Simulation summary

Crystal, Symmetry, Theory, Remark, Result
tetragonal Hf₂FeIn, "P4/mmm, no. 123", DFT-HSE06, -, unit-cell volume 74.36 Å³; number of formula units Z 1; volume per atom 18.59 Å³
cubic Zr₄C₃N, "Pm-3m, no. 221", DFT-PBEsol, -, unit-cell volume 99.86 Å³; number of formula units Z 1
rhombohedral Cs₃KSiS₄, "R3m, no. 160", DFT-PBE, -, unit-cell volume (hexagonal axes) 979.6 Å³; number of atoms in the cell 27
bcc Ag, -, DFT-PBE, -, unit-cell volume (2 atoms) 35.84 Å³
Sc2GeSiO7, Cm, SevenNet-0+D3(BJ) (machine-learned potential), -, unit-cell volume (22 atoms) 266.3 Å³
trigonal Ag₃Bi₂PS₆, "P-3m1, no. 164", DFT-PBE, -, unit-cell volume 251.1 Å³; number of atoms in the cell 12
cubic SrF₂, -, DFT-PBE, -, unit-cell volume 201.0 Å³; number of atoms in the cell 12
ThRu2, Fd-3m, DFT-r2SCAN, -, unit-cell volume 445.7 Å³; number of atoms in the cell 24; volume per atom 18.57 Å³
tetragonal BeIn₂SiN₄, "I-42m, no. 121", DFT-PBEsol, -, unit-cell volume (16 atoms) 185.8 Å³
orthorhombic La₂PdO₄, "Cmce, no. 64", DFT-r2SCAN, -, unit-cell volume 422.5 Å³; number of atoms in the cell 28; volume per atom 15.09 Å³
tetragonal HfRuPtSi₂, "I-4m2, no. 119", DFT-PBEsol, -, unit-cell volume (10 atoms) 152.3 Å³
hexagonal Mg₃Y₃PdCu₂, "P-62m, no. 189", DFT-PBEsol, -, unit-cell volume 187.9 Å³; number of atoms in the cell 9
orthorhombic Mn₂F₅, "Cmcm, no. 63", r²SCAN+U, -, unit-cell volume 413.8 Å³; number of formula units Z 4
Nb, -, DFT (LDA), -, unit-cell volume (2 atoms) 34.22 Å³
monoclinic RbLu(NH₂)₄, "C2/c, no. 15", DFT-r2SCAN, -, unit-cell volume 632.2 Å³; number of formula units Z 4
monoclinic Zn₂I₃Br₃, "C2, no. 5", r²SCANh, -, unit-cell volume 602.2 Å³; number of atoms in the cell 16
rhombohedral Cd₄ZnTe₅, "R3m, no. 160", HSE06+D3, -, unit-cell volume (hexagonal axes) 967.8 Å³; number of formula units Z 3; volume per atom 32.26 Å³
hexagonal YTe, "P6₃/mmc, no. 194", DFT-PBEsol, -, unit-cell volume 225.4 Å³; number of formula units Z 4
rhombohedral HgCN₂, "R-3m, no. 166", PET-OMAD-S (machine-learned potential), -, unit-cell volume (hexagonal axes) 166.6 Å³; number of atoms in the cell 12
tetragonal Mo₃Ru₂Al, "P4/mmm, no. 123", DFT-PBEsol, -, unit-cell volume (6 atoms) 87.12 Å³; volume per atom 14.52 Å³
rhombohedral MgRhP₂, "R3m, no. 160", DFT-PBE, -, unit-cell volume (hexagonal axes) 251.1 Å³; number of formula units Z 3
tetragonal In, "I4/mmm, no. 139", MACE-MPA-0 (machine-learned potential), doubtful, unit-cell volume 54.42 Å³; number of atoms in the cell 2
MgZnCl4, C2/m, MACE-MPA-0+D3(BJ) (machine-learned potential), -, unit-cell volume 258.1 Å³; number of atoms in the cell 12; volume per atom 21.51 Å³
cubic Na₂Zn₃Te₄, "P-43m, no. 215", PET-OMAD-S (machine-learned potential), -, unit-cell volume (9 atoms) 266.2 Å³; volume per atom 29.58 Å³